melt-quenched amorphous Zn₀.₇₈In₀.₂₂O₁.₁₁ was studied in r²SCAN+rVV10 (remark: a learned potential made the glass), where its density equals 5.85 g/cm³. Fe₃Ni (I4/mmm, no. 139) was studied in r²SCAN, where its mean interband ε2 from 800 to 2500 nm equals 25. Within PET-OMAD-S (machine-learned potential), MgZr2Rh (P4mm) is found to have a lowest optical phonon at the zone centre (negative if imaginary) of 122.6 cm⁻¹. Within r²SCAN, Cs₂O₆Se₂Sr (R3̄m, no. 166) is found to have a hole mass (in the ab plane) of 17 m_e and a hole mass (along c) of 2.0 m_e.